{"formula": "NaCu2S2", "sg": "P-3m1", "xc": "r2SCAN+rVV10", "cell volume [Å³]": 83.10, "number of formula units Z": 1, "volume per atom [Å³]": 16.62}
{"formula": "orthorhombic Zr2TiNi2Si3", "sg": "Cmc2_1, No. 36", "xc": "HSE06", "cell volume [Å³]": 473.4, "number of formula units Z": 4}
{"formula": "triclinic NaAuBr4", "sg": "P-1, No. 2", "xc": "r2SCAN+rVV10", "cell volume (Z = 1) [Å³]": 175.7, "volume per atom [Å³]": 29.28}
{"formula": "ullmannite-type IrSbS", "xc": "r2SCAN", "cell volume (12 atoms) [Å³]": 224.1}
{"formula": "rhombohedral SnSiS3", "sg": "R3c, No. 161", "xc": "PBEsol", "cell volume (hexagonal axes, 30 atoms) [Å³]": 776.7}
{"formula": "cubic NaLi3I4", "sg": "Pm-3m, No. 221", "xc": "SevenNet-0 (machine-learned potential)", "cell volume (8 atoms) [Å³]": 234.0, "volume per atom [Å³]": 29.26}
{"formula": "tetragonal HfSiO4", "sg": "I4_1md, No. 109", "xc": "r2SCAN", "cell volume (Z = 4) [Å³]": 244.5}
{"formula": "orthorhombic BaCaTiRuO6", "sg": "Pmmm, No. 47", "xc": "MACE-MPA-0 (machine-learned potential)", "cell volume [Å³]": 126.0, "number of atoms in the cell": 10, "volume per atom [Å³]": 12.60}